Formula, Space group, System, Functional, Remark, Result
"Pnma Mg2SiO4(101) on P63/mmc MoTe2(0001), coincidence cell 2", -, -, r2SCAN+rVV10, -, work of separation 0.472 J/m²; shortest distance across 2.97 Å; interface dipole -0.193 eV
Cs4BeSb2, "R-3m, No. 166", -, PBEsol, -, bulk modulus 12 GPa
C4H16Cl6N2Pt, "Immm, No. 71", [100] axis strained uniaxially by -0.8%, rVV10, doubtful, mean electron effective mass 1.48 electron masses
ZrCoNiZn, F222, -, HSE06, doubtful: it includes the strain energy of another functional's geometry, formation energy -0.21 eV per atom
LaNiPdAs2, "I-4m2, No. 119", (110) plane strained biaxially by +1.5%, LDA, -, density of states within about 0.2 eV of the Fermi level 0.417 states/eV per atom
SnMoSe4, "Cm, No. 8", -, PBEsol+DMFT, -, largest lasting moment of a d shell in the paramagnet 0.163 μB; largest instantaneous moment of a d shell 1.801 μB; mass enhancement of the quasiparticles 1.088
La4AsSe3, Pm-3m, -, r2SCAN+rVV10, -, mean Bader charge (La) 1.58 e; mean Bader charge (As) -1.81 e; mean Bader charge (Se) -1.50 e
Ca2Ag2BiSb, "Pm, No. 6", -, r2SCAN+rVV10, -, "electrons per atom (filled shells, Sb 5s) 1.8; band centre from the Fermi level (filled shells, Sb 5s) -9.90 eV; electrons per atom (filled shells, Sb 5p) 4.5; band centre from the Fermi level (filled shells, Sb 5p) -2.87 eV"
Cr, Pm-3n, "Li substituting for Cr (14-fold site), 1 in 32", r²SCAN, -, density of states within about 0.4 eV of the Fermi level 0.733 states/eV per atom
a-Al-B-Zr-O (cation ratio Al:B:Zr = 55:37:8), -, -, r2SCAN+rVV10, a learned potential made the glass, density 2.988 g/cm³; Young's modulus 116.494 GPa; mean coordination of the cations 4.238; mean bond length 1.737 Å; formation energy -2.987 eV/atom
MoTa2V3C3, P3m1, -, PBEsol, -, lowest optical phonon at the zone centre (negative if imaginary) 61.76 cm⁻¹; resistivity from phonons at 300 K (in the basal plane) 25.70 μΩ cm; resistivity from phonons at 300 K (along c) 20.71 μΩ cm; electron-phonon coupling constant λ 0.236; electrons' mean free path at 300 K 8.775 nm
monoclinic LuAM, -, (2 0 -1) surface, r2SCAN+rVV10, -, surface energy 1.58 J/m²